[r2SCAN meta-GGA] Sr2MgAu4Al3 (P-4m2), (001) surface plane, Al-terminated, with 2 Au beneath and, on the other side, Sr-terminated, with Au beneath: mean surface energy = 1.02 J/m², mean tensile surface stress averaged over directions = 0.5 N/m